crystal & symmetry & system & theory & result \\
\hline
zirconium tetrafluoride & P-1 & for T = 300 K & r2SCAN & phononic part of the thermal conductivity 2.9 W m⁻¹ K⁻¹; isotopically pure κph 2.9 W m⁻¹ K⁻¹; lattice thermal conductivity of a polycrystal with 100 nm grains 2.5 W m⁻¹ K⁻¹; lattice heat diffusivity 1.1 mm²/s; CV 2.74 MJ/(m³ K); anharmonic phonon line width in % of frequency (heat-capacity-weighted average) 5.2 \\
tetragonal garnet calcium metagermanate & - & for T = 600 K & r2SCAN & phononic part of the thermal conductivity 2.8 W m⁻¹ K⁻¹; isotopically pure κph 2.8 W m⁻¹ K⁻¹; lattice thermal conductivity of a polycrystal with 100 nm grains 2.4 W m⁻¹ K⁻¹; lattice heat diffusivity 0.89 mm²/s; CV 3.14 MJ/(m³ K); anharmonic phonon line width in % of frequency (heat-capacity-weighted average) 3.3 \\
Mg2NiO3 & P-3m1 & for T = 300 K & r²SCAN+U & phononic part of the thermal conductivity 25 W m⁻¹ K⁻¹; isotopically pure κph 27 W m⁻¹ K⁻¹; lattice thermal conductivity of a polycrystal with 100 nm grains 15 W m⁻¹ K⁻¹; lattice heat diffusivity 7.3 mm²/s; CV 3.40 MJ/(m³ K); anharmonic phonon line width in % of frequency (heat-capacity-weighted average) 0.94 \\
calcite-type InBO3 & R-3c & at 600 K & r2SCAN & phononic part of the thermal conductivity 7.7 W m⁻¹ K⁻¹; isotopically pure κph 7.9 W m⁻¹ K⁻¹; lattice thermal conductivity of a polycrystal with 100 nm grains 5.6 W m⁻¹ K⁻¹; lattice heat diffusivity 2.3 mm²/s; CV 3.35 MJ/(m³ K); anharmonic phonon line width in % of frequency (heat-capacity-weighted average) 2.3 \\
CuIn3Sb2Te2 & P-4m2 & for T = 300 K & r²SCAN+rVV10 & phononic part of the thermal conductivity 6.9 W m⁻¹ K⁻¹; isotopically pure κph 7.0 W m⁻¹ K⁻¹; lattice thermal conductivity of a polycrystal with 100 nm grains 3.3 W m⁻¹ K⁻¹; lattice heat diffusivity 5.5 mm²/s; CV 1.25 MJ/(m³ K); anharmonic phonon line width in % of frequency (heat-capacity-weighted average) 1.3 \\
FeInF6 & P-31c & for T = 300 K & r²SCAN+U & phononic part of the thermal conductivity 4.7 W m⁻¹ K⁻¹; isotopically pure κph 4.7 W m⁻¹ K⁻¹; lattice thermal conductivity of a polycrystal with 100 nm grains 3.5 W m⁻¹ K⁻¹; lattice heat diffusivity 1.8 mm²/s; CV 2.65 MJ/(m³ K); anharmonic phonon line width in % of frequency (heat-capacity-weighted average) 3.2 \\
Y3RhO6 & R-3 & for T = 300 K & r2SCAN & lattice contribution to the thermal conductivity parallel to a 14 W m⁻¹ K⁻¹; lattice thermal conductivity κl in the b direction 14 W m⁻¹ K⁻¹; phonon thermal conductivity parallel to c 9.4 W m⁻¹ K⁻¹ \\
InP4N7 & Pmn21 & for T = 600 K & r2SCAN & lattice contribution to the thermal conductivity parallel to a 2.7 W m⁻¹ K⁻¹; lattice thermal conductivity κl in the b direction 4.4 W m⁻¹ K⁻¹; phonon thermal conductivity parallel to c 3.9 W m⁻¹ K⁻¹ \\
Te4O9 & R-3 & at 300 K & r²SCAN+rVV10 & phononic part of the thermal conductivity 2.9 W m⁻¹ K⁻¹; isotopically pure κph 2.9 W m⁻¹ K⁻¹; lattice thermal conductivity of a polycrystal with 100 nm grains 2.1 W m⁻¹ K⁻¹; lattice heat diffusivity 1.3 mm²/s; CV 2.26 MJ/(m³ K); anharmonic phonon line width in % of frequency (heat-capacity-weighted average) 1.9 \\
Tb4N2Se3 & C2/m & for T = 600 K & r2SCAN & lattice contribution to the thermal conductivity parallel to a 1.9 W m⁻¹ K⁻¹; lattice thermal conductivity κl in the b direction 3.3 W m⁻¹ K⁻¹; phonon thermal conductivity parallel to c 2.1 W m⁻¹ K⁻¹ \\
1:2 ordered perovskite barium zinc tantalate & - & for T = 600 K & r2SCAN & phononic part of the thermal conductivity 2.6 W m⁻¹ K⁻¹; isotopically pure κph 2.6 W m⁻¹ K⁻¹; lattice thermal conductivity of a polycrystal with 100 nm grains 2.4 W m⁻¹ K⁻¹; lattice heat diffusivity 0.93 mm²/s; CV 2.85 MJ/(m³ K); anharmonic phonon line width in % of frequency (heat-capacity-weighted average) 4.4 \\
chromium sesquisulfide & P21/m & for T = 600 K & r2SCAN & lattice contribution to the thermal conductivity parallel to a 4.0 W m⁻¹ K⁻¹; lattice thermal conductivity κl in the b direction 9.3 W m⁻¹ K⁻¹; phonon thermal conductivity parallel to c 4.0 W m⁻¹ K⁻¹ \\